Calculated properties

corundum-type diindium trisulfide | DFT-r2SCAN | electron effective mass 0.10 m_e
Rb2FeCl2F2 [C2/m] | r2SCAN+U | electron effective mass 0.94 m_e
In3(PO4)2 [I-43d, no. 220] | DFT-r2SCAN | electron effective mass 1.90 m_e
Li2TlGaSe4 [I-42m, no. 121] | EV93 | electron effective mass 0.20 m_e
LiInSnF6 [P-31c, no. 163] | DFT-r2SCAN | electron effective mass 0.65 m_e
PbHg3S2Se2 [Fmm2, no. 42] | HLE16 | electron effective mass 0.64 m_e
Ti2N2BrCl [Pmm2, no. 25] | r2SCAN+rVV10 | electron effective mass 0.45 m_e
Sc3GaO6 [Cmc21, no. 36] | DFT-r2SCAN | electron effective mass 4.10 m_e
C7H4IN [P21/c, no. 14] | r2SCAN+rVV10 | electron effective mass 5.90 m_e
YLuH2O2S2 [Pm], +2.4% biaxial strain in the (001) plane | TASK | electron effective mass 1.41 m_e
AgAlBr2Cl2 [P1, no. 1] | r2SCAN+rVV10 | electron effective mass 0.41 m_e
RaHfTeO6 [P-31c, no. 163] | DFT-r2SCAN | electron effective mass 0.60 m_e